Simulation summary

LDA gives Nb3Zr2N5 in R-3m, #166 (remark: doubtful: it includes the strain energy of another functional's geometry) a formation energy per atom of -1.9 eV/atom.

WC predicts that hexagonal ZnS (from an initial WZ structure) (remark: doubtful: it includes the strain energy of another functional's geometry) has an E − EZB of 2.64 meV per atom.

r²SCAN predicts that CuK4O4 in I-4, #82 has a maximum on-site magnetic moment of 1.03 μB, a saturation magnetisation μ_0M_s of 0.00 T and a FM stabilisation energy against the most favourable competing order of -15 meV per magnetic atom.

r²SCAN predicts that Mo3Li2Se4 in P1, #1 has a mean atomic volume of 19 Å3/atom.